| Crystal | Space group | System | Method | Remark | Result |
|---|---|---|---|---|---|
| BaO₆SrWY | P-1, no. 2 | - | r2SCAN+U | - | modulus of rigidity 65.3 GPa; Young's modulus of elasticity 170 GPa; Poisson ratio 0.30; theoretical density 6.80 g/cc; bulk modulus (K) 144 GPa; universal elastic anisotropy index 0.27 |
| AuCl₂INaRb₃ | Pm, no. 6 | +0.75% shear deformation between [100] and [010] | r2SCAN meta-GGA | - | lowest optical-branch frequency at the BZ center (negative for an imaginary mode) 28.57 1/cm |
| ZrZn11Al | C2/m | - | r2SCAN meta-GGA | - | elastic constant C46 -1.4 GPa |
| Pt₂TiZn₂ (001) surface | C2/m, no. 12 | film thickness 4.4 Å | r2SCAN meta-GGA | - | work function Φ 4.50 eV |
| amorphous Zr₅₄Cu₂₈Al₁₈ | - | - | r2SCAN meta-GGA | a learned potential made the glass | mass per unit volume 6.39 g/cc |
| Rb2LuGaBr6 | R-3 | - | WC | doubtful | directionally averaged hole effective mass (harmonic mean) 0.779 m_e |
| BaCaAu3 | Cmcm | - | r2SCAN meta-GGA | - | density of states at the Fermi level 0.41 per eV per atom |
| CaAuZn2Al | Imm2 | - | r2SCAN meta-GGA | - | absolute value of the nuclear quadrupole coupling constant of aluminum 3.19 MHz; highest ν_NQR(Al) 0.957 MHz |
| PbSi₅ | C2/m, no. 12 | (001) in-plane biaxial strain of +1.2% | DFT (PBEsol) | - | lowest optical-branch frequency at the BZ center (negative for an imaginary mode) 35.97 1/cm |
| GeSb₂Ti₅ (100) surface | I4/mcm, no. 140 | Ti termination above Sb | r2SCAN meta-GGA | - | outward relaxation of surface Ti atoms relative to the slab center -0.33 Å |
| Ag₃NaS₈Sc₄ | R-3m, no. 166 | - | r2SCAN meta-GGA | - | net magnetic moment μ 0.00 μ_B/atom |
| LaZn₁₁ | I4₁/amd, no. 141 | - | r2SCAN meta-GGA | - | real permittivity ε′ at 633 nm -10; absorptive part ε_2 of the complex permittivity for 633 nm light 48 |